First-principles data

We ran r2SCAN+D4 on 3R-MoSeS (R3m) and found that its density is 5.93 g/cm³ and its energy above competing phases is 3 meV/atom. We ran DFT-r2SCAN on LiSc4Ru2Al (P4/mmm) and found that its formation energy is -0.49 eV/atom. When KMoAsO6 (P312) is calculated with DFT-r2SCAN, the calculated Kane energy of the transition across the least direct gap is 0.01 eV. We ran DFT-r2SCAN on PtRhGe (Pnma) and found that its formation energy is -0.43 eV/atom.